Computed values

Au2BaSi (I-42d) by r2SCAN -> Ba 5p electron count per atom (filled states) 6.0, occupied Ba 5p band center relative to the Fermi level -14.29 eV, Au 5d electron count per atom (filled states) 9.7, occupied Au 5d band center relative to the Fermi level -4.93 eV, Si 3p electron count per atom (filled states) 3.6, occupied Si 3p band center relative to the Fermi level -2.73 eV
Sn2CoLa (Cmcm) by r2SCAN -> La 5d electron count per atom (filled states) 2.3, occupied La 5d band center relative to the Fermi level -2.38 eV, La 4f electron count per atom (filled states) 0.2, occupied La 4f band center relative to the Fermi level -1.46 eV, Co 3d electron count per atom (filled states) 7.9, occupied Co 3d band center relative to the Fermi level -1.66 eV
C10H8N4O14SYb2 (C2/c) by r2SCAN+rVV10 -> S 3p electron count per atom (filled states) 1.2, DOS-weighted average of E − E_VBM over occupied S 3p states -6.50 eV
LaZn10Al2 (Fmmm) by r2SCAN -> Al 3p electron count per atom (filled states) 3.1, occupied Al 3p band center relative to the Fermi level -4.19 eV
Hf2Sb3Te (Cm) by r2SCAN+rVV10 -> Hf 5d electron count per atom (filled states) 3.2, occupied Hf 5d band center relative to the Fermi level -2.32 eV, Sb 5s electron count per atom (filled states) 1.6, occupied Sb 5s band center relative to the Fermi level -9.14 eV, Sb 5p electron count per atom (filled states) 3.4, occupied Sb 5p band center relative to the Fermi level -2.75 eV
CsNH4O (P21/c) by r2SCAN+rVV10 -> Cs 5p electron count per atom (filled states) 5.9, DOS-weighted average of E − E_VBM over occupied Cs 5p states -7.03 eV, O 2p electron count per atom (filled states) 5.2, DOS-weighted average of E − E_VBM over occupied O 2p states -1.12 eV, N 2p electron count per atom (filled states) 4.4, DOS-weighted average of E − E_VBM over occupied N 2p states -4.04 eV
Ga3Pt4NiY2 (P-4m2) by r2SCAN -> Y 4d electron count per atom (filled states) 1.9, occupied Y 4d band center relative to the Fermi level -2.91 eV, Ni 3d electron count per atom (filled states) 8.9, occupied Ni 3d band center relative to the Fermi level -1.37 eV, Pt 5d electron count per atom (filled states) 9.0, occupied Pt 5d band center relative to the Fermi level -3.84 eV
CrCeOSe2 (C2/m) by r2SCAN -> O 2p electron count per atom (filled states) 4.8, occupied O 2p band center relative to the Fermi level -4.75 eV, Se 4p electron count per atom (filled states) 4.6, occupied Se 4p band center relative to the Fermi level -3.33 eV
PdLa6Sb2 (P-62m) by r2SCAN+rVV10 -> La 5d electron count per atom (filled states) 2.2, occupied La 5d band center relative to the Fermi level -1.53 eV, La 4f electron count per atom (filled states) 0.1, occupied La 4f band center relative to the Fermi level -1.33 eV, Pd 4d electron count per atom (filled states) 9.1, occupied Pd 4d band center relative to the Fermi level -3.49 eV
Pd3NiSb12 (R-3) by r2SCAN+rVV10 -> Ni 3d electron count per atom (filled states) 8.9, occupied Ni 3d band center relative to the Fermi level -2.65 eV, Pd 4d electron count per atom (filled states) 9.2, occupied Pd 4d band center relative to the Fermi level -4.20 eV, Sb 5s electron count per atom (filled states) 1.7, occupied Sb 5s band center relative to the Fermi level -9.65 eV
CuNa3Rb2As2 (P63/mmc) by r2SCAN+rVV10 -> As 4p electron count per atom (filled states) 4.7, DOS-weighted average of E − E_VBM over occupied As 4p states -1.41 eV
Ca2Sr2Ba3 (C2/m) by r2SCAN -> Ba 5p electron count per atom (filled states) 6.0, occupied Ba 5p band center relative to the Fermi level -14.62 eV
Ru3GaAl2 (Cmmm) by r2SCAN -> Ru 4d electron count per atom (filled states) 7.6, occupied Ru 4d band center relative to the Fermi level -2.12 eV, Ga 4s electron count per atom (filled states) 0.9, occupied Ga 4s band center relative to the Fermi level -7.48 eV, Ga 4p electron count per atom (filled states) 2.1, occupied Ga 4p band center relative to the Fermi level -3.84 eV
Ga2InPt (Cmcm) by r2SCAN -> Pt 5d electron count per atom (filled states) 8.9, occupied Pt 5d band center relative to the Fermi level -4.17 eV, In 5s electron count per atom (filled states) 1.1, occupied In 5s band center relative to the Fermi level -5.44 eV, In 5p electron count per atom (filled states) 1.7, occupied In 5p band center relative to the Fermi level -4.70 eV
CuAuSn3 (P-1) by r2SCAN -> Sn 5p electron count per atom (filled states) 2.5, occupied Sn 5p band center relative to the Fermi level -3.48 eV
MgCuO2 (I41/amd) by r2SCAN+U -> Cu 3d electron count per atom (filled states) 9.3, DOS-weighted average of E − E_VBM over occupied Cu 3d states -3.35 eV, O 2p electron count per atom (filled states) 5.4, DOS-weighted average of E − E_VBM over occupied O 2p states -2.54 eV
π-GdBO3 (C2/c) by r2SCAN -> O 2p electron count per atom (filled states) 4.9, DOS-weighted average of E − E_VBM over occupied O 2p states -2.48 eV
Y5Sr (Cm) by r2SCAN -> Y 4d electron count per atom (filled states) 2.1, occupied Y 4d band center relative to the Fermi level -0.89 eV
ErCsS2 (R-3m) by r2SCAN+rVV10 -> Cs 5p electron count per atom (filled states) 5.9, DOS-weighted average of E − E_VBM over occupied Cs 5p states -8.08 eV, Er 5d electron count per atom (filled states) 1.8, S 3p electron count per atom (filled states) 4.9, DOS-weighted average of E − E_VBM over occupied S 3p states -1.46 eV
SrTeSe2 (Pm) by r2SCAN+rVV10 -> Te 5s electron count per atom (filled states) 1.9, occupied Te 5s band center relative to the Fermi level -11.47 eV, Te 5p electron count per atom (filled states) 3.9, occupied Te 5p band center relative to the Fermi level -3.40 eV, Se 4p electron count per atom (filled states) 4.8, occupied Se 4p band center relative to the Fermi level -2.89 eV
TiHfCSb (P-6m2) by r2SCAN -> Hf 5d electron count per atom (filled states) 3.1, Ti 3d electron count per atom (filled states) 2.9, occupied Ti 3d band center relative to the Fermi level -2.48 eV, C 2p electron count per atom (filled states) 3.4, occupied C 2p band center relative to the Fermi level -3.66 eV, Sb 5s electron count per atom (filled states) 1.6
RhRe4Ti5 (P4/mmm) by r2SCAN -> Ti 3d electron count per atom (filled states) 2.9, occupied Ti 3d band center relative to the Fermi level -2.00 eV, Re 5d electron count per atom (filled states) 6.1, occupied Re 5d band center relative to the Fermi level -2.13 eV, Rh 4d electron count per atom (filled states) 8.3, occupied Rh 4d band center relative to the Fermi level -3.18 eV
PdBaGe3 (I4mm) by r2SCAN -> Ba 5p electron count per atom (filled states) 5.9, occupied Ba 5p band center relative to the Fermi level -13.46 eV, Pd 4d electron count per atom (filled states) 9.3, occupied Pd 4d band center relative to the Fermi level -3.56 eV, Ge 4s electron count per atom (filled states) 1.6, occupied Ge 4s band center relative to the Fermi level -8.19 eV
SnIrHo (P-62m) by r2SCAN -> Sn 5p electron count per atom (filled states) 2.7, occupied Sn 5p band center relative to the Fermi level -3.20 eV